When CeYH₂Br₄ (P6̄m2, No. 187) is calculated with r²SCAN+rVV10, the energy above hull is 12 meV/atom, the cohesive energy is 4.15 eV/atom and the density is 4.90 g/cm³.
When CsKGeBr₄ (I4mm, No. 107) is calculated with r²SCAN+rVV10, the energy above hull is 50 meV/atom, the cohesive energy is 3.07 eV/atom and the density is 3.70 g/cm³.
When SeIBr (Cm, No. 8) is calculated with r²SCAN+rVV10, the energy above hull is 25 meV/atom, the cohesive energy is 1.92 eV/atom, the density is 4.34 g/cm³ and the formation energy with spin-orbit coupling is -0.046 eV/atom.
We ran r²SCAN+rVV10 on C13H21NO4S (C2) and found that its energy above hull is 177 meV/atom, its cohesive energy is 4.48 eV/atom and its density is 1.53 g/cm³.
When LiPuSe₂ (R3̄m, No. 166) is calculated with r²SCAN, the energy above hull is 0.0 meV/atom, the cohesive energy is 4.23 eV/atom, the density is 6.93 g/cm³ and the formation energy with spin-orbit coupling is -1.740 eV/atom.
When YGaO3 (R-3c) is calculated with r²SCAN, the energy above hull is 92 meV/atom, the cohesive energy is 6.03 eV/atom and the density is 6.26 g/cm³.
We ran r²SCAN+rVV10 on C18H28CuF2N4O6 (P-1) and found that its energy above hull is 168 meV/atom, its cohesive energy is 4.59 eV/atom and its density is 1.57 g/cm³.
We ran r²SCAN+rVV10 on SrYAgTeSe₂ (Cmcm, No. 63) and found that its energy above hull is 77 meV/atom, its cohesive energy is 4.51 eV/atom, its density is 5.69 g/cm³ and its formation energy with spin-orbit coupling is -1.611 eV/atom.
When La₃CuCo₂O₉ (P3̄c1, No. 165) is calculated with r²SCAN+U, the energy above hull is 16 meV/atom and the density is 7.12 g/cm³.
When TbErSe₂Br₂ (Pmm2, No. 25) is calculated with r²SCAN+rVV10 (remark: 4f levels left out), the energy above hull is 6 meV/atom and the density is 5.89 g/cm³.
We ran r²SCAN+U on Zn₂Fe₃RhO₈ (R3̄m, No. 166) and found that its energy above hull is 0.0 meV/atom and its density is 5.81 g/cm³.
When Cs₂KYF₆ (Fm3̄m, No. 225) is calculated with r²SCAN, the energy above hull is 0.0 meV/atom, the cohesive energy is 4.76 eV/atom and the density is 4.01 g/cm³.
When Ge₃As₄ (P4̄3m, No. 215) is calculated with r²SCAN, the energy above hull is 56 meV/atom, the cohesive energy is 3.31 eV/atom and the density is 5.27 g/cm³.
We ran r²SCAN on Na₃Sc₂AlSe₆ (C2/m, No. 12) and found that its energy above hull is 36 meV/atom, its cohesive energy is 4.11 eV/atom and its density is 4.08 g/cm³.
We ran r²SCAN+rVV10 on Ba₂Se₃ (C2/m, No. 12) and found that its energy above hull is 70 meV/atom, its cohesive energy is 4.39 eV/atom and its density is 5.05 g/cm³.
When LiReCl₆ (C2/m, No. 12) is calculated with r²SCAN+rVV10, the energy above hull is 27 meV/atom, the cohesive energy is 3.33 eV/atom, the density is 3.54 g/cm³ and the formation energy with spin-orbit coupling is -1.146 eV/atom.
We ran r²SCAN on TlCuHfSeS2 (Cmcm) and found that its energy above hull is 15 meV/atom, its cohesive energy is 4.56 eV/atom, its density is 7.20 g/cm³ and its formation energy with spin-orbit coupling is -1.067 eV/atom.
When Tm₃O₄Cl (Cmcm, No. 63) is calculated with r²SCAN (remark: 4f levels left out), the energy above hull is 22 meV/atom and the density is 7.88 g/cm³.
When In₂PaTaO₈ (Cmmm, No. 65) is calculated with r²SCAN, the energy above hull is 30 meV/atom, the cohesive energy is 6.28 eV/atom, the density is 8.05 g/cm³ and the formation energy with spin-orbit coupling is -2.801 eV/atom.
As measured, NH4F (P63mc) has a density of 1.015 g/cm³ (hexagonal). When ammonium fluoride-I is calculated with r²SCAN+rVV10, the energy above hull is 11 meV/atom, the cohesive energy is 3.46 eV/atom and the density is 1.02 g/cm³.
When Cr4SnS8 (F-43m) is calculated with r²SCAN, the energy above hull is 16 meV/atom, the cohesive energy is 4.04 eV/atom, the density is 3.79 g/cm³ and the formation energy with spin-orbit coupling is -0.900 eV/atom.
When Na₃ScU₂Te₆ (C2/m, No. 12) is calculated with r²SCAN+rVV10, the energy above hull is 10 meV/atom, the cohesive energy is 4.12 eV/atom, the density is 5.96 g/cm³ and the formation energy with spin-orbit coupling is -1.206 eV/atom.
We ran r²SCAN on Sr3(AsO4)2 (P21/c) and found that its energy above hull is 73 meV/atom, its cohesive energy is 5.05 eV/atom and its density is 3.94 g/cm³.
When Na₃ReF₈ (I4/mmm, No. 139) is calculated with r²SCAN, the energy above hull is 6 meV/atom, the cohesive energy is 4.20 eV/atom, the density is 4.75 g/cm³ and the formation energy with spin-orbit coupling is -2.709 eV/atom.